Within r2SCAN+U, CrO8Ti3 in P-4m2 is found to have a volume of the conventional unit cell (Z = 1) of 135.0 Å³ and a volume per atom of 11.25 Å³.